First-principles data

According to r2SCAN, HfFeIrGa in F-43m has a C11 of 300 GPa, a C12 of 133 GPa and a C44 of 113 GPa.

At the r2SCAN+rVV10 level, C16H14OS in Pc shows a C46 of -3.7 GPa.

According to r2SCAN, Zr8VSn2 in Immm has a C11 of 193 GPa, a C12 of 70.5 GPa, a C13 of 62.5 GPa, a C22 of 134 GPa, a C23 of 69.6 GPa and a C33 of 153 GPa.

At the r2SCAN level, NaBOB (NaBC4O8) in Cmcm shows a C11 of 35.5 GPa, a C12 of 6.5 GPa, a C13 of -0.5 GPa, a C22 of 115 GPa, a C23 of 15.2 GPa and a C33 of 47.2 GPa.

At the r2SCAN level, VFePt2 in Pmmn shows a C11 of 378 GPa, a C12 of 91.6 GPa, a C13 of 151 GPa, a C22 of 439 GPa, a C23 of 105 GPa and a C33 of 361 GPa.

According to r2SCAN+rVV10, Ca3As2P in P-62m has a C11 of 100 GPa, a C12 of 37.1 GPa, a C13 of 25.1 GPa, a C33 of 113 GPa and a C44 of 34.9 GPa.

According to r2SCAN, Sr2Mg3H10 in C2/m has a C46 of 2.1 GPa.

According to r2SCAN, RbIn5S8 in C2/m has a C11 of 93.3 GPa, a C12 of 33.7 GPa, a C13 of 22.2 GPa, a C22 of 96.2 GPa, a C23 of 19.6 GPa and a C33 of 67.1 GPa.

At the r2SCAN level, CaMg5Rh2 in Immm shows a C11 of 79.1 GPa, a C12 of 37.2 GPa, a C13 of 36.8 GPa, a C22 of 110 GPa, a C23 of 30.1 GPa and a C33 of 65.4 GPa.

At the r2SCAN level, CaRhAlSi2 in I-4m2 shows a C11 of 181 GPa, a C12 of 64.5 GPa, a C13 of 78.5 GPa, a C33 of 231 GPa, a C44 of 77.8 GPa and a C66 of 54.0 GPa.

According to r2SCAN, La2NiPtN in P21/m has a C44 of 25.6 GPa, a C55 of 22.4 GPa, a C66 of 32.8 GPa, a C15 of 10.0 GPa, a C25 of 2.5 GPa and a C35 of -4.1 GPa.

According to r2SCAN, Na2Mn2S3 in C2/c has a C11 of 56.2 GPa, a C12 of 29.4 GPa, a C13 of 21.4 GPa, a C22 of 84.1 GPa, a C23 of 33.5 GPa and a C33 of 56.7 GPa.

According to r2SCAN, TaNb6In in Pm-3 has a C11 of 278 GPa, a C12 of 122 GPa and a C44 of 65.1 GPa.

At the r2SCAN level, TlC3ON3 in C2/c shows a C11 of 24.0 GPa, a C12 of 7.1 GPa, a C13 of 4.7 GPa, a C22 of 20.8 GPa, a C23 of 12.3 GPa and a C33 of 22.6 GPa.

At the r2SCAN level, EuAu2Si2 in I4/mmm shows a C11 of 169 GPa, a C12 of 44.0 GPa, a C13 of 85.6 GPa, a C33 of 179 GPa, a C44 of 60.4 GPa and a C66 of 29.4 GPa.

According to r2SCAN+U, MnHfV2O6 in P1 has a C24 of -2.5 GPa, a C25 of 2.3 GPa, a C26 of -2.1 GPa, a C34 of -6.1 GPa, a C35 of 1.2 GPa and a C36 of -1.1 GPa.